1. MnZn5Te6 in P3m1: DFT (PBE) conventional cell volume 359.7 Å³, number of atoms in the cell 12, volume per atom 29.97 Å³
2. SnMoSSe3 in P3m1: PBE+D3(BJ) conventional cell volume 128.7 Å³, number of formula units Z 1
3. wurtzite aluminum phosphide: GFN1-xTB (tight binding) conventional cell volume (Z = 2) 86.02 Å³
4. Ba2CoF6 in Fm-3m: r2SCAN meta-GGA conventional cell volume 536.8 Å³, number of formula units Z 4, volume per atom 14.91 Å³
5. SrAgRhH6 in No. 216: r2SCAN meta-GGA conventional cell volume 382.1 Å³, number of formula units Z 4, volume per atom 10.61 Å³
6. Fe5Co2Ni in R3m: MACE-MPA-0 (machine-learned potential) conventional cell volume (hexagonal axes) 280.9 Å³, number of formula units Z 3
7. LiZnN (lithium zinc nitride) in No. 186: rev-vdW-DF2 conventional cell volume (Z = 2) 67.98 Å³
8. Ti2TaHfSi4 in No. 47: AM05 conventional cell volume (Z = 1) 120.8 Å³
9. Fe6GeTe4Se4 in No. 21: r2SCAN meta-GGA conventional cell volume (30 atoms) 774.9 Å³
10. PtBr3 (platinum tribromide) in No. 148: r2SCAN+rVV10 conventional cell volume (hexagonal axes) 3869 Å³, number of formula units Z 36
11. CoGaAl2 in No. 63: HISS conventional cell volume (16 atoms) 218.1 Å³, volume per atom 13.63 Å³
12. Nb3Cu2AuZn6 in Cmmm: r2SCAN+SOC conventional cell volume (24 atoms) 353.1 Å³, volume per atom 14.71 Å³
13. LiLa2NpS6 in No. 14: r2SCAN meta-GGA conventional cell volume (Z = 2) 471.8 Å³
14. Mn3FeGe2 in No. 38: r2SCAN+rVV10 conventional cell volume 164.4 Å³, number of atoms in the cell 12
15. Hf4WSi5 in No. 166: r2SCAN meta-GGA conventional cell volume (hexagonal axes) 548.6 Å³, number of atoms in the cell 30, volume per atom 18.29 Å³
16. K2Bi2SnSe6 in No. 162: r2SCAN+rVV10 conventional cell volume 338.2 Å³, number of formula units Z 1
17. Ba4SrO5 in No. 87: DFT (PBEsol) conventional cell volume 397.9 Å³, number of formula units Z 2
18. Au2Ag5 in C2/m: r2SCAN meta-GGA conventional cell volume (Z = 2) 242.7 Å³
19. LaOCl (lanthanum oxychloride) in No. 129: PET-MAD-S 1.6 (machine-learned potential) conventional cell volume (6 atoms) 117.3 Å³
20. Co2Pt3O8 in No. 212: r2SCAN meta-GGA conventional cell volume 606.8 Å³, number of atoms in the cell 52
21. SnZrCl6 in No. 148: CAM-B3LYP conventional cell volume (hexagonal axes) 713.7 Å³, number of atoms in the cell 24, volume per atom 29.74 Å³
22. Sc2Ru5InSi2 in No. 127: r2SCAN meta-GGA conventional cell volume (20 atoms) 310.2 Å³
23. NaAg2 in No. 227: r2SCAN meta-GGA conventional cell volume 496.3 Å³, number of formula units Z 8
24. Ba4Hf3O10 in I4/mmm: r2SCAN meta-GGA conventional cell volume 526.0 Å³, number of atoms in the cell 34, volume per atom 15.47 Å³